## HfZrCo2Ni2In2 (P-4m2)
r2SCAN meta-GGA results
unit-cell volume: 123.8 Å³
number of formula units Z: 1

## tetragonal intermetallic ThBi₂ (P4/nmm)
DFT (PBEsol) results
unit cell volume: 185.8 Å³
number of atoms in the cell: 6
volume per atom: 30.97 Å³

## tetragonal GaAlP₂ (gallium aluminum phosphide) (P4̄m2)
DFT (PBEsol) results
unit cell volume: 81.19 Å³
number of atoms in the cell: 4

## orthorhombic CdHg₂SeTe₂ (Imm2)
Stillinger-Weber (force field) results
unit cell volume: 380.8 Å³
number of atoms in the cell: 12
volume per atom: 31.74 Å³

## rhombohedral HgZnSeTe (R3m)
r2SCAN+rVV10 results
cell volume (hexagonal axes): 342.7 Å³
number of formula units Z: 3

## Sr2Sb2Se5 (Ima2)
r2SCAN+rVV10 results
unit cell volume: 1119 Å³
number of atoms in the cell: 36

## rhombohedral intermetallic V₄Re₃ (R3̄m)
DFT (PBEsol) results
volume of the conventional unit cell (hexagonal axes, 21 atoms): 283.4 Å³

## orthorhombic Hf₃Nb₂WN₆ (hafnium niobium tungsten nitride) (Cmmm)
DFT (PBEsol) results
unit cell volume: 260.0 Å³
number of formula units Z: 2